DFT results

When a (10-14) slab of Ca1 O3 Zr1 (R-3c) (O termination above CaZrO, from the bulk band edges) is calculated with HSE06, the surface electron affinity is 1.63 eV.
When C3 Hf2 Zr1 (Pnma) is calculated with r²SCAN, the single-crystal elastic constant C44 is 180 GPa, the single-crystal elastic constant C55 is 198 GPa and the single-crystal elastic constant C66 is 181 GPa.